DFT results

[r2SCAN] Co2FeRh2 (P4/m, #83): magnetic moment per formula unit = 8.84 μB
[HSE06] TaWCr2C4 (C2/m) (remark: another spin order may be lower): net magnetic moment = 4.84 μB per formula unit
[HSE06] Cu4SiAs3P5 (P1): net magnetic moment = 0.00 μB/formula unit
[r²SCAN+U] AgK3O9Pu2 (P-3m1, #164): total magnetic moment per formula unit = 0.00 μB
[r2SCAN] GeNbTc2 (P63/mmc, #194): total magnetic moment = 0.00 μB/formula unit
[r²SCAN+D4] hauerite (manganese disulfide) (remark: in its own antiferromagnetic order): magnetic moment = 0.00 μB/formula unit
[PBE] La2O6ScTi (R-3, #148) (remark: another spin order may be lower): total magnetic moment = 1.00 μB/formula unit
[r²SCAN+U] KSr2Ti2OsO9 (P21/m): magnetic moment = 0.00 μB/formula unit
[r²SCAN+rVV10] Ge2TaSe4 (P-6m2): total spin moment per formula unit = 0.00 μB
[r2SCAN] I2Ir5Sn4 (P-3m1, #164) (remark: the magnetic order is undecided): total magnetic moment = 1.26 μB per formula unit
[r2SCAN] FePTa (Pnma, #62): net moment per formula unit = 0.00 μB
[r²SCAN+rVV10] InK2NbS4 (I-42m, #121): magnetic moment per formula unit = 0.00 μB
[PBE+U] Mn2NbO7V (Ima2, #46): net moment per formula unit = 0.00 μB
[r2SCAN] Ge2IrYb2 (C2/m, #12): total magnetic moment per formula unit = 0.69 μB
[vdW-DF2] B20 iron germanide (P213, #198) (remark: in its own antiferromagnetic order): net magnetic moment = 0.00 μB/formula unit
[PBEsol] TiOF (titanium(III) oxyfluoride) (R-3m, #166) (remark: another spin order may be lower): total magnetization = 1.00 μB per formula unit
[HSE06] Co2NiCu (P21/m) (remark: another spin order may be lower): total magnetic moment per formula unit = 4.86 μ_B
[PBEsol] La4Mn3FeSi4 (I-42m) (remark: another spin order may be lower): magnetic moment = 5.06 μB/formula unit
[HSE06+D3(BJ)] C2CuN2S2 (P-1, #2) (remark: not the ground state): net moment = 1.00 μB/formula unit
[r2SCAN] BaTa2O6 (P4/m): total spin moment = 0.00 μB per formula unit
[PBE] α-tantalum hemicarbide: net magnetic moment = 0.00 μB/formula unit
[r2SCAN] SrCaPd (Pnma): total magnetic moment per formula unit = 0.00 μB
[revPBE] NbO8V2W (P2/m, #10) (remark: another spin order may be lower): magnetic moment = 4.15 μB/formula unit
[PBEsol] BaP4Th3 (Pm-3m, #221): total magnetic moment = 0.00 μB/formula unit
[r²SCAN+rVV10] Cs2NaVI6 (C2/m) (remark: the magnetic order is undecided): magnetic moment per formula unit = 0.00 μB
[HSE06] Mg3Gd2Ni2 (Cmmm) (remark: other calculations of this phase find no net moment): total magnetization = 14.66 μB per formula unit
[r²SCANh] Ba8CaZn7As8F8 (I-4m2): magnetic moment per formula unit = 0.00 μB
[r2SCAN] CoNi4Zn2Al3 (P4/mmm): net moment = 0.00 μB/formula unit
[r2SCAN] V4WC4 (I4/m): total magnetic moment = 0.00 μB/formula unit
[PBEsol] Hf5Mn4Cu (P4/mmm) (remark: other calculations of this phase find no net moment): total spin moment per formula unit = 1.87 μB
[r²SCAN+U] Cl4CsMn (R-3, #148): net moment per formula unit = 4.00 μB
[PBEsol+SOC] Co5Ga4Mn (P4/mmm, #123): magnetic moment = 4.65 μB/formula unit